First-principles data

DFT (r2SCAN) run on Sn3Y4 [I-43d] finished: bulk elastic modulus = 64 GPa
DFT (r2SCAN) run on GeRu3V2 [Cmmm] finished: bulk elastic modulus = 254 GPa
DFT (r2SCAN) run on Ca5Pd2 [C2/c] finished: bulk elastic modulus = 32 GPa
DFT-PBEsol run on In2Li2S3Se [C2] finished: bulk elastic modulus = 38 GPa